Task: estimate the DFT-PBEsol result for Mn$_{2}$Fe$_{3}$Pt$_{3}$ intermetallic (space group R3m) (at 12 GPa) (remark: doubtful).
Answer: computed VBM–CBM gap 0.00 eV

Q: What does DFT-HSE06 give for CaS$_{3}$ (calcium trisulfide) (space group Aea2)?
A: The volume per atom is 22.6 Å³/atom.

Task: estimate the DFT-HSE06 result for Ni$_{4}$AgIn intermetallic (space group Cmmm).
Answer: near-Fermi-level density of states (DOS, window half-width ≈ 0.2 eV) 0.518 states/eV per atom, G$_{H}$ 49.26 GPa, Hill-averaged Young's modulus 133.6 GPa, Poisson's ratio (Voigt–Reuss–Hill average) 0.356, polycrystalline longitudinal elastic wave velocity v$_{l}$ 4.765 km s⁻¹ and shear sound speed (polycrystalline) 2.254 km s⁻¹

Task: estimate the DFT-r2SCAN result for the iron rhodium sulfide FeRh$_{2}$S$_{4}$ (space group Fd$\bar{3}$m).
Answer: volume per atom 17.3 Å³/atom

Q: What does DFT-PBEsol give for ZrPdSn intermetallic (space group P6$_{3}$/mmc)?
A: The near-Fermi-level density of states (DOS, window half-width ≈ 0.2 eV) is 0.659 states/eV per atom, the G$_{H}$ is 57.85 GPa, the Hill-averaged Young's modulus is 152.5 GPa, the elastic stiffness constant C$_{11}$ is 247.5 GPa, the elastic stiffness constant C$_{12}$ is 121.0 GPa and the elastic stiffness constant C$_{13}$ is 90.20 GPa.

Task: estimate the DFT-r2SCAN result for tetragonal barium peroxide(001) surface (space group I4/mmm) (O-terminated, with Ba beneath).
Answer: mean tensile surface stress (τ$_{11}$ + τ$_{22}$)/2 1.1 N/m

Q: What does DFT-r2SCAN give for alpha-lithium metaaluminate (at 600 K)?
A: The phonon frequency below which 50% of the heat is carried for a grain size of 100 nm is 251 cm^-1 and the phonon frequency below which 90% of the heat is carried for a grain size of 100 nm is 575 cm^-1.

Q: What does DFT-r2SCAN give for the calcium lead platinum oxide CaPb$_{2}$PtO$_{6}$ (space group Cmmm)?
A: The volume per atom is 14.1 Å³/atom.

Q: What does DFT-r2SCAN give for BaAgSeF (space group P4/nmm)?
A: The effective mass of electrons is 0.36 mₑ.

Task: estimate the rVV10 result for Zr$_{3}$SSe$_{5}$ (space group P3m1).
Answer: lowest zone-centre optic mode frequency (negative when imaginary) 21.45 cm^-1

Task: estimate the r2SCAN+rVV10 result for K$_{3}$P (potassium phosphide) (space group P6$_{3}$/mmc).
Answer: energy above the convex hull 0.0 meV per atom, cohesion energy 1.94 eV per atom and density ρ 1.80 g/cc

Q: What does r2SCAN with HSE06 band edges give for a Pd vacancy defect (VPd) in niobium palladium selenide Nb$_{2}$Pd$_{3}$Se$_{8}$ (space group Pbam) (site 2a at 0 0 0, in the growth that favours it most)?
A: The ΔH$_{f}$ (E$_{F}$ = E$_{VBM}$ + E$_{g}$/2) is 1.40 eV.

Task: estimate the DFT-r2SCAN result for defect stannite zinc gallium selenide (space group I$\bar{4}$2m) (at 600 K).
Answer: lattice thermal conductivity (k$_{L}$) 4.4 W m⁻¹ K⁻¹, k$_{L}$ (no isotope scattering) 4.5 W m⁻¹ K⁻¹, lattice thermal conductivity at a grain size of 100 nm 2.9 W m⁻¹ K⁻¹, thermal diffusivity α (lattice only) 2.6 mm²/s, heat capacity at constant volume (C$_{v}$) 1.70 MJ/(m³ K) and anharmonic phonon line width in % of frequency (heat-capacity-weighted average) 1.8

Q: What does r2SCAN+U give for double perovskite strontium nickel tungstate (space group I4/m)?
A: The density ρ is 6.94 g/cc.
In the lab, Sr2NiWO6 (tetragonal double perovskite, I4/m) shows a density of 6.97 g/cm³ (powder, nanostructure, 292 K, X-ray density, nanocrystalline, 49 nm crystallites, XRD Rietveld refinement).

Q: What does r2SCAN with HSE06 band edges give for Hf vacancy in CuInHfS4 (space group Imma) (remark: further charges may be stable)?
A: The unpaired-electron count n$_{unp}$ at a net charge of +2 is 0.00, the unpaired-electron count n$_{unp}$ at a net charge of +1 is 1, the unpaired-electron count n$_{unp}$ at a net charge of 0 is 0.00, the unpaired-electron count n$_{unp}$ at a net charge of -2 is 0.00 and the unpaired-electron count n$_{unp}$ at a net charge of -4 is 0.00.

Q: What does DFT-PBEsol give for RbGaGeBr$_{6}$ (space group P312) (remark: without LO-TO splitting)?
A: The maximum zone-center phonon frequency (no LO-TO splitting) is 209 cm^-1.